Simulation summary

[r²SCAN with HSE06 band edges] α-PbO2-type tin(IV) oxide, S substitutional on O (remark: further charges may be stable): ZPL energy for hole capture by the 0 charge state = 1.79 eV, lattice reorganization energy λ (h⁺ capture, initial q = 0) = 0.90 eV, average vibrational quantum for hole capture by a center of charge 0 = 41 meV, lower-bound Huang-Rhys factor for capture of a hole by the defect with charge 0 = 22.0, classical NMP hole-capture barrier (initial charge state 0) = 0.22 eV, photoluminescence peak energy for radiative recombination of a valence-band hole with the defect in charge state 0 = 0.89 eV
[PBEsol] dilanthanum triselenide (La2Se3) [C2/m]: formation energy from the elements = -1.91 eV per atom [observed: La2Se3 (I-43d): formation enthalpy -933.5 kJ/mol]
[r²SCAN+rVV10] Cu2MgSbSe4 [I-42m]: reflectivity for light of wavelength 450 nm = 31 %, reflectivity for light of wavelength 550 nm = 31 %, reflectivity for light of wavelength 633 nm = 30 %, reflectivity for light of wavelength 650 nm = 29 %
[r²SCAN + spin-orbit coupling] Ag2GaAlSe4 [I-4]: S_undoped(900 K) = -576 uV/K